Calculated properties

At the DFT-r2SCAN level, beta-K2SO4-type Ba$_2$SiO$_4$ (face: (1 0 0)) shows a share of the equilibrium shape on {100} of 1 %.